Simulation summary

Task: estimate the r²SCAN+U result for cobaltaustinite (CaCo(AsO4)(OH)).
Answer: main component V_zz of the EFG tensor at As 3.50 ×10²¹ V/m², (V_xx − V_yy)/V_zz at the As site 0.76, magnitude of the As quadrupole coupling constant 26.3 MHz and frequency of the uppermost As NQR line 14.4 MHz

Task: estimate the r²SCAN+U result for orthorhombic KCe2Br7 (Cmmm).
Answer: theoretical band gap 2.05 eV

Q: What does r²SCAN+rVV10 give for Ru3Ni3Ge2Si2 (Cm)?
A: The density of electronic states g(E) within roughly 0.2 eV on either side of the Fermi level is 0.648 states/eV per atom.

Task: estimate the PET-OMAD-S (machine-learned potential) result for cubic rhenium trioxide (Pm-3m) (under 12 GPa).
Answer: wavenumber of the lowest-lying optical phonon at the Brillouin zone centre (negative if imaginary) 350.2 cm⁻¹